Computed values

Within r2SCAN, CoNi4Ta (#216) is found to have a ΔEf of -0.18 eV per atom.

Within r2SCAN, KEuPO4 (Pnma) is found to have a ΔEf of -2.86 eV per atom.

Within r2SCAN, CS2Sc3 (#12) is found to have a ΔEf of -1.78 eV per atom.

CdHg2Se5Zn2 (#119) was studied in HSE06, where its ΔEf equals -0.61 eV per atom.

Within LDA, Cu3O4Zn (#25) (remark: doubtful: it includes the strain energy of another functional's geometry) is found to have a ΔEf of -0.94 eV per atom.

Tl2TiI2Cl4 (I4/mmm) was studied in r²SCAN+rVV10, where its ΔEf equals -1.37 eV per atom.

Au2PdPt (#160) was studied in r2SCAN, where its ΔEf equals -0.01 eV per atom.

AuOSbSc4 (#63) was studied in r2SCAN, where its ΔEf equals -1.53 eV per atom.